DFT results

Compound	Space group	Functional	Result
ordered Si<sub>0.75</sub>Ge<sub>0.25</sub>O<sub>2</sub>	Cm	GGA-PBEsol	volume of the unit cell (24 atoms) 218.7 Å³
Rb<sub>2</sub>AuP	Cmcm	r2SCAN+rVV10	volume of the unit cell (16 atoms) 484.0 Å³; volume per atom 30.25 Å³
SrMg2Bi2	P-3m1	DFT-LDA	volume of the unit cell 151.2 Å³; number of formula units Z 1
Ca<sub>2</sub>HfTaN<sub>4</sub>	P2/m	r2SCAN+rVV10	volume of the unit cell (Z = 1) 98.89 Å³
In<sub>3</sub>Y<sub>3</sub>RhCuZn	P-62c	r2SCAN meta-GGA	volume of the unit cell 384.6 Å³; number of atoms in the cell 18
MgZn<sub>3</sub>Se<sub>2</sub>STe	Cm	HSE06 hybrid DFT	volume of the unit cell 392.4 Å³; number of atoms in the cell 16
Cr<sub>3</sub>NiP<sub>2</sub>	Pmc2<sub>1</sub>	r2SCAN meta-GGA	volume of the unit cell (12 atoms) 147.2 Å³
Ni<sub>2</sub>Pd<sub>2</sub>Cu	Cmcm	EAM (force field)	volume of the unit cell 257.9 Å³; number of atoms in the cell 20
Sn2GeTe3	P-3m1	r2SCAN meta-GGA	volume of the unit cell (Z = 1) 183.0 Å³
CaPtIn2	Cmcm	GGA-PBEsol	volume of the unit cell (Z = 4) 354.4 Å³
Al<sub>3</sub>BAs<sub>4</sub>	R3m	GFN1-xTB (tight binding)	volume of the unit cell (hexagonal axes, Z = 3) 469.2 Å³
zirconium dialuminide	P6/mmm	r2SCAN+D3(BJ)-ATM	volume of the unit cell (Z = 1) 53.25 Å³
In<sub>2</sub>AlN<sub>3</sub>	Cmc2<sub>1</sub>	GGA-PBEsol	volume of the unit cell (Z = 4) 325.0 Å³
LaMn<sub>2</sub>Ge	R-3m	DFT-LDA	volume of the unit cell (hexagonal axes, Z = 3) 218.3 Å³
Lu<sub>2</sub>Ir<sub>2</sub>B	Immm	GGA-PBEsol	volume of the unit cell 168.9 Å³; number of atoms in the cell 10; volume per atom 16.89 Å³
Ag2In2SSeTe2	P1, no. 1	r2SCAN meta-GGA	volume of the unit cell 239.5 Å³; number of formula units Z 1; volume per atom 29.93 Å³